Q: What does DFT (r2SCAN) give for Ni2 P3 Si1 (No. 4)?
A: The occupied Ni d-state mismatch relative to copper is 0.24 eV.

Q: What does DFT (r2SCAN) give for As5 Ni3 Te1 (No. 31)?
A: The occupied Ni d-state mismatch relative to copper is 0.27 eV.